Computed values

formula  symmetry  system  method  result
alpha-quartz SiO2  P3221  Al on Si's site next to Al on Si's site  PBE0  binding energy (positive if they attract) (Al_Si(-1) + Al_Si(0) → Al_Si–Al_Si(-1)) 0.71 eV; binding energy (positive if they attract) (Al_Si(-1) + Al_Si(-1) → Al_Si–Al_Si(-2)) -1.37 eV
monoclinic zirconium oxide  -  Y-Al pair (Y_Zr–Al_Zr)  r2SCAN meta-GGA  binding energy (positive if they attract) (Al_Zr(-1) + Y_Zr(-1) → Al_Zr–Y_Zr(-2)) 0.08 eV